DFT results

Q: What does r²SCAN+D3(BJ) give for monoclinic CdGa2Se2Te2 (space group C2)?
A: The volume of the conventional unit cell (Z = 2) is 402.8 Å³.

Q: What does PET-OMat-S (machine-learned potential) give for cubic Hf3NbC4 (space group Pm-3m)?
A: The unit-cell volume is 97.74 Å³ and the number of atoms in the cell is 8.

Task: estimate the DFT (PBEsol) result for rhombohedral Rb2BiPb3 (space group R-3m).
Answer: unit cell volume (hexagonal axes, 18 atoms) 639.8 Å³

Task: estimate the r2SCAN meta-GGA result for cubic Fr2LiScF6 (space group Fm-3m).
Answer: volume of the unit cell (40 atoms) 685.6 Å³